{"compound": "TiSi3C4", "space_group": "Pmm2", "method": "AM05", "ΔH_f [eV atom⁻¹]": -0.10}
{"compound": "PbAl₂HfO₆", "space_group": "No. 38", "method": "r²SCAN", "ΔH_f [eV atom⁻¹]": -2.98}